DFT-r2SCAN run on Ti3Co20B6 (Fm-3m) finished: one-dimensional r.m.s. amplitude of vibration of titanium atoms at 0 K = 0.042 Å, one-dimensional r.m.s. amplitude of vibration of cobalt atoms at 0 K = 0.037 Å, one-dimensional r.m.s. amplitude of vibration of boron atoms at 0 K = 0.058 Å
DFT-HSE06 run on CsTlPbBr6 (P312) finished: calculated bandgap = 2.20 eV
DFT-r2SCAN run on Y2Rh3ZnGa4 (P-4m2) finished: plasma energy ħω_p = 4.60 eV, root-mean-square Fermi velocity = 5.07 ×10⁵ m/s, ρλ = 12.3 ×10⁻¹⁶ Ω m², minimum plasma frequency = 2.89 eV, Drude plasma energy (maximum over directions) = 5.24 eV, ρλ along the most favorable axis = 9.40 ×10⁻¹⁶ Ω m²
DFT-r2SCAN run on LaBiScO2 (Cmcm) finished: reflectivity at 450 nm = 27 %, reflectivity at 550 nm = 19 %, reflectivity at 633 nm = 24 %, reflectivity at 650 nm = 28 %